Simulation summary

Compound  Space group  System  Method  Remark  Result
C19H13Cl2NO2S  P-1  -  r2SCAN+rVV10  -  shortest C–H bond length 1.08 Å; shortest C–O bond length 1.20 Å; shortest C–N bond length 1.38 Å; distance between nearest carbon atoms 1.39 Å; shortest C–Cl bond length 1.74 Å; shortest C–S bond length 1.76 Å
InPt12Mg3  P4/mmm  -  r²SCAN  -  plasma energy 5.03 eV; RMS Fermi velocity 4.17 ×10⁵ m/s; product of resistivity and mean free path 9.04 ×10⁻¹⁶ Ω m²; plasma frequency along the direction where it is lowest 4.26 eV; ħω_p (max) 5.38 eV; best-axis ρλ 7.95 ×10⁻¹⁶ Ω m²
Ni4DyP2  P4_2/mnm  -  r²SCAN  -  shear elastic modulus 85.2 GPa; E-modulus 221 GPa; Poisson ratio (ν) 0.30; mass density 8.59 g/cm3; bulk modulus (K) 184 GPa; universal elastic anisotropy (A_U) 0.21
moganite (silica)  C2/c  holes in the valence band  r2SCAN+SOC  The holes are so heavy that they may hop rather than move in bands, which the calculation assumes  Seebeck coefficient at 300 K and a carrier concentration of 1e+18 cm⁻³ 765 μV/K; Seebeck coefficient at 300 K and a carrier concentration of 1e+19 cm⁻³ 567 μV/K; Seebeck coefficient at 300 K and a carrier concentration of 1e+20 cm⁻³ 371 μV/K; Seebeck coefficient at 300 K and a carrier concentration of 1e+21 cm⁻³ 191 μV/K
Li5AlSi2O8  C2  -  r²SCAN  -  electron DOS effective mass 0.55 m_e; effective density of states in the conduction band at 300 K 1e+19 per cm³; energy separation to the next conduction band 3.13 eV; hole eff. mass 5.8 m_e; DOS effective mass m*_DOS (holes) 7.7 m_e; VB effective density of states at 300 K 5.4e+20 per cm³
Ge2CdBr6  P-31m  -  LDA  without LO-TO splitting  highest optical phonon frequency at Γ 205 cm^-1
Zn3Pt12Y  Im-3m  -  r²SCAN  -  shear elastic modulus 69 GPa; E-modulus 187 GPa
La2Hf2O7  P21  -  r²SCAN  -  atomic volume 14.2 Å^3/atom
GaAg2SrGe  I4mm  -  SevenNet-0 (machine-learned potential)  -  lowest optical phonon frequency at Γ (imaginary shown as negative) 41.90 cm^-1
Y6Sb2AsTe3  C2/m  -  r2SCAN+rVV10  -  yttrium 4d occupation number per atom 2.1; antimony 5s occupation number per atom 1.5; centroid of the occupied Sb 5s PDOS (E_F = 0) -9.97 eV; antimony 5p occupation number per atom 3.9; centroid of the occupied Sb 5p PDOS (E_F = 0) -3.03 eV; arsenic 4s occupation number per atom 1.5
β-lithium sulfate  P2_1/c  at 300 K  r²SCAN  -  frequency at 90% cumulative lattice thermal conductivity 162 cm^-1
Ba3InSb2O9  P-3m1  neutral Ba vacancy (site 1 of 2), 45-atom cell, from the pure elements  mBEEF  doubtful: it includes the strain energy of another functional's geometry  defect formation enthalpy ΔH_f 4.99 eV
RbPtGe2  Cmcm  -  r²SCAN  -  CIELAB lightness L* 73; a* -5; b* 8; metric chroma C*_ab 10
Au2PdY  Fmmm  -  r²SCAN  -  spectral extent of optical hyperbolicity 0.00 eV; average interband contribution to Im(ε) in the 800–2500 nm range 20
Be2MgTe3  Cc  at 600 K  r2SCAN+rVV10  -  median mean free path of heat-carrying phonons 52 nm; median phonon group velocity (heat-carrying modes) 2.1 km s⁻¹; median heat-carrier lifetime 23 ps
Cs2VTeSe2  C2/m  -  r2SCAN+rVV10  -  ΔE_hull 26 meV atom⁻¹; crystal binding energy relative to isolated atoms 3.57 eV per atom; mass density 4.30 g/cm3; formation energy with SOC -1.168 eV per atom